First-principles data

crystal; space group; experimental value; theory; remark; formation energy per atom [eV per atom]
MnCr2F8; I-42m, #121; -; r2SCAN+U; -; -2.98
Mo3NiB3; Cmcm, #63; -; r2SCAN; -; -0.51
AgInSeTe; R3m, #160; -; LDA; doubtful: it includes the strain energy of another functional's geometry; -0.16
ZrPt5Sb; P4/mmm, #123; -; r2SCAN; -; -0.77
PbAlO(BO3); Pnma, #62; -; optB88-vdW; -; -2.56
hcp Co; P63/mmc, #194; Co (face-centered cubic, Fm-3m): formation enthalpy = 0.11 kcal/mol (298 K, relative to hexagonal Co); r2SCAN; -; 0.03
KZn4(BO3)3; P2/c, #13; -; vdW-DF-cx; -; -2.00
La2Ag2ZnHgGa4; C222; -; r2SCAN; -; -0.51